Calculated properties

formula & space group & functional & result \\
\hline
orthorhombic ZnSnSiO5 & Pnma & r²SCAN+rVV10 & volume per atom 12.4 Å³/atom \\
monoclinic Sc2GeTe4 & C2/m & r2SCAN meta-GGA & volume per atom 30.1 Å³/atom \\
Li6Fe2O7 & P-1 & r²SCAN+U & hole mass 14° off the (010) normal 1.1 m_0; effective mass of holes at 16° to the a-axis 5.7 m_0; hole effective mass at 8 degrees from the direction perpendicular to the ab plane 13 m_0 \\
LiNbO3-type MgSnO3 & - & r2SCAN meta-GGA & computed direct gap E_g^dir 3.30 eV \\
tetragonal Li2HfZrIr2Ge2 & P-4m2 & r2SCAN meta-GGA & EFG tensor eigenvalue V_zz for Li 0.00 ×10²¹ V/m²; EFG tensor eigenvalue V_zz for Hf 0.84 ×10²¹ V/m²; Hf-site field-gradient asymmetry parameter 0.00; magnitude of C_Q(Hf) 68.8 MHz; maximum hafnium nuclear quadrupole resonance (NQR) frequency 14.8 MHz; EFG tensor eigenvalue V_zz for Zr -0.34 ×10²¹ V/m² \\
Fm-3m KF(100) on P2/c YTaO4(001) & - & r²SCAN+rVV10 & ideal work of separation 0.852 J/m^2; minimum interfacial distance 2.24 angstrom; interface dipole potential step ΔV -2.82 eV \\
Ba6Nb5S17 & P1 & r²SCAN+rVV10 & number of electrons in occupied 5p states per Ba atom 6.0; Ba 5p-band center vs. VBM (occupied states) -13.62 eV; number of electrons in occupied 4d states per Nb atom 3.9; number of electrons in occupied 3p states per S atom 4.8; S 3p-band center vs. VBM (occupied states) -3.39 eV \\
monoclinic C18H12Br2 & P2_1/c & r²SCAN+rVV10 & electron effective mass m* 1.80 m_0 \\